First-principles data

- Al₃N₂As in P3m1, on the lattice of Al3N2P: revTPSS DOS near EF (about ±0.4 eV) 0.160 states/eV per atom